{"compound": "TlCdMnBr₅", "space_group": "C2/c", "method": "r2SCAN+U+rVV10", "nearest-neighbour bond length d(Mn–Br) [Å]": 2.50, "nearest-neighbour bond length d(Cd–Br) [Å]": 2.66, "nearest-neighbour bond length d(Tl–Br) [Å]": 3.26}
{"compound": "Y₈NiCu₂", "space_group": "C2/m", "method": "DFT-r2SCAN", "nearest-neighbour bond length d(Y–Cu) [Å]": 2.74, "nearest-neighbour bond length d(Y–Ni) [Å]": 2.91}
{"compound": "BaGa₂Ge₂O₈", "space_group": "C2/c", "method": "DFT-r2SCAN", "nearest-neighbour bond length d(Ge–O) [Å]": 1.73, "nearest-neighbour bond length d(Ga–O) [Å]": 1.81, "nearest-neighbour bond length d(Ba–O) [Å]": 2.62}
{"compound": "Cs₂Li₃AlO₄", "space_group": "Ibam", "method": "DFT-r2SCAN", "nearest-neighbour bond length d(Al–O) [Å]": 1.79, "nearest-neighbour bond length d(Li–O) [Å]": 1.97, "nearest-neighbour bond length d(Cs–O) [Å]": 3.19}